Calculations on YAu$_{2}$ [I4/mmm, #139] with r2SCAN meta-GGA yield a volume of the conventional unit cell of 125.2 Å³ and a number of formula units Z of 2.
Calculations on AlCu [P$\bar{6}$m2, #187] with MACE-MPA-0 (machine-learned potential) yield a volume of the conventional unit cell (Z = 1) of 26.99 Å³.